Simulation summary

[r2SCAN] YAsO4 in P2_1/c: calculated Eg = 4.92 eV
[r2SCAN] Pd3TiSr2Sb4 in P-4m2: elastic tensor component C11 = 114 GPa, elastic tensor component C12 = 51.8 GPa, elastic tensor component C13 = 68.0 GPa, elastic tensor component C33 = 116 GPa, elastic tensor component C44 = 27.0 GPa, elastic tensor component C66 = 30.5 GPa
[r2SCAN+rVV10] (20-1)-oriented AlInAg2Te2Se2 surface in C2: surface energy = 0.66 J/m²
[r2SCAN with HSE06 band edges] skutterudite IrP3, hydrogen at an interstitial site, in the growth environment that most promotes this defect: formation energy for EF in the middle of the band gap = 1.20 eV
[r2SCAN+D3(BJ)-ATM+SOC] Hf2Pt9Zn in P4/mmm, Zr substituting for Hf, 1 in 8 (remark: doubtful: it includes the strain energy of another functional's geometry): substitution energy E_sub = 0.15 eV
[r2SCAN with HSE06 band edges] Ti5Pb5O14 in P1, lead monovacancy, Wyckoff position 1a (0.8, 0.22, 0.41) (remark: further charges may be stable; Its formation energy is below zero at every Fermi level, so either the crystal takes up this defect in bulk, or a competing phase that would limit it isn't listed): ε(0/+2) − Ev = 0.50 eV, Ec − ε(0/+2) = 0.88 eV, ε(-2/0) − Ev = 0.71 eV, Ec − ε(-2/0) = 0.67 eV
[PET-MAD-S 1.6 (machine-learned potential)] BiPSe3 in P2_1/m (remark: doubtful: it relaxed to a cell whose proportions differ from the given one's by over 8%): V/N = 26.9 Å³ per atom
[HSE06] La6IrP2Se3 in P-1, Te substituting for Se (site 2 of 2), 1 in 9: substitution energy E_sub = 0.91 eV